scandium indium nitride (ScInN₂) (R3m, rhombohedral), biaxially strained by -1.5% in the (0001) plane by PBEsol (remark: without LO-TO splitting) → highest phonon wavenumber at q = 0 (without LO–TO splitting) 597 1/cm
GaAlB₂P₄ (Pm, monoclinic), biaxially strained by -0.8% in the (100) plane by PBEsol (remark: without LO-TO splitting) → highest phonon wavenumber at q = 0 (without LO–TO splitting) 725 1/cm
indium gallium sulfide (In₅GaS₈) (I4̄, tetragonal) by PET-OMAD-S (machine-learned potential) (remark: without LO-TO splitting) → highest phonon wavenumber at q = 0 (without LO–TO splitting) 324 1/cm
zirconium manganese cobalt germanide (ZrMnCoGe) (F4̄3m, cubic), in the TiMnCoGe lattice by r2SCAN (remark: without LO-TO splitting) → highest phonon wavenumber at q = 0 (without LO–TO splitting) 311 1/cm